Computed values

crystal  symmetry  theory  total spin moment [μB per formula unit]
K₃P  P6₃/mmc, hexagonal  r2SCAN+rVV10  0.00
Ti₉C₈  R3̄, rhombohedral  DFT (r2SCAN)  0.00